Simulation summary

amorphous Zn0.9Sc0.1O1.05/4H-SiC; r2SCAN with hybrid band edges (remark: a learned potential made the glass); valence-edge offset (barrier for holes from 4H-SiC into Zn0.9Sc0.1O1.05): 1.783 eV
crystalline Cr3Ir on amorphous HfO2; r2SCAN with HSE06 band edges (remark: a learned potential made the glass; doubtful); Schottky barrier Φ_p: 3.725 eV
crystalline Cu/amorphous ZrO2, with 7 O/nm² at the interface; r2SCAN with HSE06 band edges (remark: a learned potential made the glass; doubtful); Schottky barrier Φ_p: 2.308 eV
crystalline HfTiN2 on amorphous HfSiO4 with 2 O/nm² between them; r2SCAN with HSE06 band edges (remark: a learned potential made the glass; doubtful); Schottky barrier Φ_p: 4.321 eV
HfMn/amorphous SiO2; r2SCAN with HSE06 band edges (remark: a learned potential made the glass; doubtful); Schottky barrier Φ_p: 5.57 eV
Re/amorphous ZrO2; r2SCAN with HSE06 band edges (remark: a learned potential made the glass; doubtful); Schottky barrier Φ_p: 3.611 eV
largely disordered Sr/amorphous Al2O3, with 4.5 O/nm² at the interface; r2SCAN with HSE06 band edges (remark: a learned potential made the glass; doubtful); Schottky barrier Φ_p: 5.349 eV
Cu/amorphous HfO2; r2SCAN with HSE06 band edges (remark: a learned potential made the glass; doubtful); Schottky barrier Φ_p: 3.82 eV
amorphous Ba0.8Ti0.2O1.2 on GaN; r2SCAN with hybrid band edges (remark: a learned potential made the glass); valence-edge offset (barrier for holes from GaN into Ba0.8Ti0.2O1.2): 0.214 eV
largely disordered AlIr/amorphous HfO2, with 4.5 O/nm² at the interface; r2SCAN with HSE06 band edges (remark: a learned potential made the glass; doubtful); Schottky barrier Φ_p: 3.53 eV
amorphous In0.6Al0.4O1.5/GaN; r2SCAN with hybrid band edges (remark: a learned potential made the glass); valence-edge offset (barrier for holes from GaN into In0.6Al0.4O1.5): 1.22 eV
amorphous P0.6Al0.4O2.1/GaN; r2SCAN with hybrid band edges (remark: a learned potential made the glass); valence-edge offset (barrier for holes from GaN into P0.6Al0.4O2.1): 2.367 eV
amorphous Ga0.6Hf0.4O1.7/4H-SiC; r2SCAN with hybrid band edges (remark: a learned potential made the glass); valence-edge offset (barrier for holes from 4H-SiC into Ga0.6Hf0.4O1.7): 2.308 eV
Hf3Y on amorphous ZrO2; r2SCAN with HSE06 band edges (remark: a learned potential made the glass; doubtful); Schottky barrier Φ_p: 4.299 eV
ScAs(100) (Fm-3m) on Bi2In4S9(001) (P21/m); r2SCAN+rVV10 with HSE06 band edges (remark: this method failed a lab check: a barrier's change between two metals on one substrate); Schottky barrier Φ_p: 1.65 eV
amorphous Hf0.8Ti0.2O2/4H-SiC; r2SCAN with hybrid band edges (remark: a learned potential made the glass); valence-edge offset (barrier for holes from 4H-SiC into Hf0.8Ti0.2O2): 2.039 eV
IrMo/amorphous SiO2; r2SCAN with HSE06 band edges (remark: a learned potential made the glass; doubtful); Schottky barrier Φ_p: 4.88 eV
Tc/amorphous Al2O3; r2SCAN with HSE06 band edges (remark: a learned potential made the glass; doubtful); Schottky barrier Φ_p: 4.197 eV
Cu(111) (Fm-3m) on SnS(100) (Pnma); r2SCAN+rVV10 with HSE06 band edges (remark: this method failed a lab check: a barrier's change between two metals on one substrate); Schottky barrier Φ_p: 0.86 eV
Hf3Sr/amorphous HfO2; r2SCAN with HSE06 band edges (remark: a learned potential made the glass; doubtful); Schottky barrier Φ_p: 4.60 eV
Ta/amorphous Al2O3; r2SCAN with HSE06 band edges (remark: a learned potential made the glass; doubtful); Schottky barrier Φ_p: 4.557 eV
amorphous Ca0.8Sc0.2O1.1/GaN; r2SCAN with hybrid band edges (remark: a learned potential made the glass); valence-edge offset (barrier for holes from GaN into Ca0.8Sc0.2O1.1): 0.86 eV
Hf3Mo/amorphous HfO2; r2SCAN with HSE06 band edges (remark: a learned potential made the glass; doubtful); Schottky barrier Φ_p: 4.36 eV
film of Li on Ga2AsSb(001); r2SCAN with HSE06 band edges (remark: this method failed a lab check: a barrier's change between two contacts on one III–V crystal; this method failed a lab check: a barrier's change between two nitrides or other such compounds on Si or Ge); Schottky barrier Φ_p: 0.83 eV
Al3Os/amorphous HfO2; r2SCAN with HSE06 band edges (remark: a learned potential made the glass; doubtful); Schottky barrier Φ_p: 4.33 eV
BiNi/amorphous HfO2; r2SCAN with HSE06 band edges (remark: a learned potential made the glass; doubtful); Schottky barrier Φ_p: 3.576 eV
amorphous Zr0.6Sc0.4O1.8/4H-SiC; r2SCAN with hybrid band edges (remark: a learned potential made the glass); valence-edge offset (barrier for holes from 4H-SiC into Zr0.6Sc0.4O1.8): 2.12 eV
crystalline CdNb/amorphous ZrO2, with 2 O/nm² at the interface; r2SCAN with HSE06 band edges (remark: a learned potential made the glass; doubtful); Schottky barrier Φ_p: 3.949 eV
monolayer BiOI on Ag(110); r2SCAN+rVV10 with HSE06 band edges (remark: this method failed a lab check: a barrier's change between two contacts, against spectra); Schottky barrier Φ_p: 2.694 eV
crystalline OsRu/amorphous Al2O3, with 2 O/nm² at the interface; r2SCAN with HSE06 band edges (remark: a learned potential made the glass; doubtful); Schottky barrier Φ_p: 3.446 eV
monolayer BiOI on IrO2(110); r2SCAN+rVV10 with HSE06 band edges (remark: the sheet didn't stay whole; this method failed a lab check: a barrier's change between two contacts, against spectra); Schottky barrier Φ_p: 2.027 eV
crystalline NbPd/amorphous ZrO2, with 2 O/nm² at the interface; r2SCAN with HSE06 band edges (remark: a learned potential made the glass; doubtful); Schottky barrier Φ_p: 3.793 eV